With PBEsol+DMFT, we obtain for the strontium palladium iron arsenide SrPdFeAs2 [F222] (uniaxial strain ε = +1.6% along [001]) a maximum long-time d-shell magnetic moment in the paramagnetic phase of 1.936 μB and a maximum equal-time d-shell moment of 2.393 μB. With PBEsol+DMFT, we obtain for the V-Au compound VAu4 [I4/m] (remark: not the ground state) a maximum long-time d-shell magnetic moment in the paramagnetic phase of 2.770 μB and a maximum equal-time d-shell moment of 3.094 μB. Calculations on Si incorporated on the Sn sublattice in hexagonal Mn3Sn [P6_3/mmc] (1 in every 6 substituted) with PBEsol+DMFT yield a maximum long-time d-shell magnetic moment in the paramagnetic phase of 3.426 μB and a maximum equal-time d-shell moment of 3.599 μB. With PBEsol+DMFT, we obtain for the Mn-Ni-Zn compound MnNi6Zn [P4/mmm] a maximum long-time d-shell magnetic moment in the paramagnetic phase of 3.245 μB and a maximum equal-time d-shell moment of 3.478 μB.